Simulation summary

monoclinic HfTiZr2S8 [#5]
functional: r²SCAN+D3(BJ)
cell volume: 520.2 Å³
number of formula units Z: 2

tetragonal BaFeSi4O10 [#129]
functional: r²SCAN+U
cell volume: 460.2 Å³
number of atoms in the cell: 32